r²SCAN predicts that the barium aluminum tin germanide Ba3Al2SnGe (space group Imm2) has a states at the Fermi level per eV per atom of its element (Ba 5d) of 0.51, a states at the Fermi level per eV per atom of its element (Al 3p) of 0.25, a states at the Fermi level per eV per atom of its element (Sn 5s) of 0.006, a states at the Fermi level per eV per atom of its element (Sn 5p) of 0.14, a states at the Fermi level per eV per atom of its element (Ge 4s) of 0.008 and a states at the Fermi level per eV per atom of its element (Ge 4p) of 0.14. r²SCAN predicts that the Mg-Co-Al compound Mg2Co2Al (space group Immm) has a states at the Fermi level per eV per atom of its element (Co 3d) of 0.48 and a states at the Fermi level per eV per atom of its element (Al 3p) of 0.41.